CrF5 (Pbcm) by r2SCAN+U+rVV10 => Néel transition temperature 6.0 K, mean-field ordering temperature 16 K, Weiss temperature -11 K, spin-wave bandwidth 9.4 meV, maximum magnon velocity 2.5 km/s, lowest spin-wave speed c_min 1.1 km/s
parageorgbokiite (Cu5O2(SeO3)2Cl2) by r2SCAN+U => Néel transition temperature 42 K, mean-field ordering temperature 124 K, Weiss temperature -41 K, spin-wave bandwidth 80 meV, maximum magnon velocity 9.4 km/s, lowest spin-wave speed c_min 0.43 km/s
szomolnokite (FeSO4·H2O) (C2/c) by r2SCAN+U => Néel transition temperature 21 K, mean-field ordering temperature 32 K, Weiss temperature -28 K, spin-wave bandwidth 4.3 meV, maximum magnon velocity 1.9 km/s, lowest spin-wave speed c_min 1.4 km/s; vs experiment: Néel temperature 29.6 K (szomolnokite, magnetic order-disorder transition, Mössbauer spectroscopy)
VRhP (Pnma) by r²SCAN (remark: The state that began with all its spins parallel has moments of quite other sizes, and lies 86 meV per spin above this order in r2SCAN, which is far less than in the model. So its spins don't follow the model, and none of these values can be relied on) => Néel transition temperature 606 K, mean-field ordering temperature 852 K, Weiss temperature -708 K, spin-wave bandwidth 267 meV, maximum magnon velocity 80 km/s
Ba2FeWO6 (R-3m, No. 166) by r2SCAN+U => Néel transition temperature 17 K, mean-field ordering temperature 28 K, Weiss temperature -26 K, spin-wave bandwidth 3.8 meV, maximum magnon velocity 2.5 km/s, lowest spin-wave speed c_min 1.9 km/s; vs experiment: Ba2FeWO6 (double perovskite, Fm-3m): Néel temperature 20 K (polycrystal, neutron powder diffraction)